First-principles data

crystal & space group & method & net moment [μB/formula unit] \\
\hline
B$_{2}$Ni$_{3}$Zn & #180 & r2SCAN & 0.00 \\